{"formula": "Hf1 Se4 Tl4", "sg": "#2", "xc": "HSE06", "calculated band gap Eg [eV]": 1.77}
{"formula": "Cr1 Ga1 O6 Sb1", "sg": "#102", "xc": "HSE06", "calculated band gap Eg [eV]": 2.18}
{"formula": "C15H11NO2", "sg": "#2", "xc": "r²SCAN+rVV10", "calculated band gap Eg [eV]": 2.75}
{"formula": "H3 Li1 Mg1", "sg": "#161", "xc": "HSE06", "calculated band gap Eg [eV]": 5.14}
{"formula": "Ce2 K3 Se6 Y1", "sg": "#12", "xc": "HSE06", "calculated band gap Eg [eV]": 2.94}
{"formula": "C1 Ge5 Sn6", "sg": "#156", "xc": "HSE06", "calculated band gap Eg [eV]": 0.00}
{"formula": "Br2 S1 Sc2 Se1", "sg": "#25", "xc": "HSE06", "calculated band gap Eg [eV]": 2.55}
{"formula": "C2 Nb1 Ta2 W1", "sg": "#6", "xc": "LAK", "calculated band gap Eg [eV]": 0.00}